Task: estimate the r2SCAN result for NaAuCl4 in C2/c (remark: doubtful).
Answer: reciprocal of the direction-averaged inverse hole effective mass 2.317 m0

Q: What does rVV10 give for HfPt2Se6 in R-3?
A: The reciprocal of the direction-averaged inverse hole effective mass is 0.498 m0, the Voigt–Reuss–Hill shear modulus is 18.01 GPa, the Young's modulus (Voigt–Reuss–Hill average) is 46.55 GPa, the elastic tensor component C11 is 98.63 GPa and the elastic tensor component C12 is 35.13 GPa.

Task: estimate the PBEsol result for CaInO2Br in C2/m (remark: doubtful).
Answer: reciprocal of the direction-averaged inverse hole effective mass 2.043 m0

Q: What does r2SCAN give for Mg2NiO3 in Immm (remark: doubtful)?
A: The reciprocal of the direction-averaged inverse hole effective mass is 2.086 m0.

Q: What does r2SCAN give for CsNaBi2Ti4O12 in Amm2 (-0.5% biaxial strain in the (001) plane) (remark: doubtful)?
A: The reciprocal of the direction-averaged inverse hole effective mass is 1.498 m0.

Q: What does r2SCAN give for K2NaSb in F-43m?
A: The reciprocal of the direction-averaged inverse hole effective mass is 0.441 m0.

Task: estimate the PBEsol result for Si2Ge3C3 in Cm.
Answer: reciprocal of the direction-averaged inverse hole effective mass 0.308 m0, Voigt–Reuss–Hill shear modulus 112.1 GPa, Young's modulus (Voigt–Reuss–Hill average) 270.1 GPa, ΔH_mix relative to Si5C3 (I-42m) and Ge5C3 (I-42m) 49.33 meV per atom, Poisson's ratio νH in the Hill approximation 0.204 and Vickers hardness HV from an empirical formula 16.93 GPa

Task: estimate the PBEsol result for Cs2Rb2TeSe in P21/m (remark: doubtful: it relaxed to a cell whose proportions differ from the given one's by over 8%).
Answer: reciprocal of the direction-averaged inverse hole effective mass 2.779 m0 and relative energy vs. Imma ordering -0.308 meV per atom

Q: What does r2SCAN give for Ag3TeSe3Br in R3m?
A: The reciprocal of the direction-averaged inverse hole effective mass is 0.837 m0.

Q: What does r2SCAN give for Li5NI2 in Immm (remark: doubtful)?
A: The reciprocal of the direction-averaged inverse hole effective mass is 3.401 m0.

Task: estimate the PBEsol result for K2CaCl4 in I4/mmm.
Answer: reciprocal of the direction-averaged inverse hole effective mass 2.259 m0

Q: What does SCAN give for LiNbOsPb in F-43m?
A: The reciprocal of the direction-averaged inverse hole effective mass is 0.462 m0.